Formula  Symmetry  System  Theory  Remark  Result
AuSn(0001) (P6<sub>3</sub>/mmc)/Ti<sub>2</sub>GaC(0001) (P6<sub>3</sub>/mmc)  -  -  r2SCAN+rVV10  -  interface separation energy 3.83 J/m^2; closest atomic contact across the interface 2.71 Å
C<sub>14</sub>H<sub>12</sub>N<sub>2</sub>O<sub>3</sub>S  P-1, #2  -  r2SCAN+rVV10  -  E_above_hull 237 meV per atom; atomization energy per atom 5.08 eV/atom; theoretical density 1.58 g/cm3
AsFrRb<sub>2</sub>  Cmcm, #63  -  r2SCAN+rVV10  -  average Bader charge of Fr 0.55 e; average Bader charge of Rb 0.66 e; average Bader charge of As -1.87 e
Ti4MnIr  P4/mmm  -  r2SCAN meta-GGA  -  plasma frequency ω<sub>p</sub> 3.57 eV; root-mean-square Fermi velocity 2.74 ×10⁵ m/s; interconnect figure of merit ρλ 10.9 ×10⁻¹⁶ Ω m²; min. plasma freq. 1.40 eV; Drude plasma energy (maximum over directions) 4.26 eV; ρ<sub>0λ</sub> along the best axis 7.62 ×10⁻¹⁶ Ω m²
Ni<sub>8</sub>RhSe<sub>8</sub>  Fm-3m, #225  -  r2SCAN meta-GGA  metallic, and in good metals electrons carry most of the heat  Pugh ratio (K/G) 2.58; longitudinal sound velocity v<sub>L</sub> 4.82 km s⁻¹; shear-wave speed c<sub>s</sub> 2.44 km s⁻¹; mean sound speed 2.73 km s⁻¹; T<sub>Debye</sub> 316 K; glass limit of κ<sub>lat</sub> 0.82 W/m·K
AsFr<sub>4</sub>Tl<sub>5</sub>  I4, #79  -  r2SCAN meta-GGA  -  E_above_hull 1 meV per atom; theoretical density 6.66 g/cm3; formation energy per atom including spin-orbit coupling -0.265 eV/atom
C18H42N4O4  P-1  -  r2SCAN+rVV10  -  m<sub>e</sub>* at 2° from a 1.2 m_0; effective electron mass at 12° to the b* axis 11 m_0; electron effective mass at 5° from c* 13 m_0
Al<sub>3</sub>PdSr  I4mm, #107  shear strain of +1.12% between the [001] and [110] directions  HSE06 hybrid DFT  -  lowest q = 0 optical phonon frequency ν<sub>opt</sub> (minus sign if imaginary) 105.2 cm-1